{"compound": "Mg2HfB6", "space_group": "P6/mmm", "method": "r2SCAN", "minimum plasma energy ħω_p over all directions [eV]": 2.80, "highest Drude plasma frequency along any direction [eV]": 6.47, "rms group velocity of electrons at the Fermi energy [10⁵ m/s]": 6.72, "electron mean free path–resistivity product λρ_0 [10⁻¹⁶ Ω m²]": 17.8, "ρλ figure of merit along the optimum axis [10⁻¹⁶ Ω m²]": 8.4, "ρλ along the worst axis [10⁻¹⁶ Ω m²]": 40.4}